According to G0W0+BSE, a sheet of WMo2S6 (+4.5% biaxial strain in its plane) has an exciton binding energy (lowest direct state) of 0.432 eV.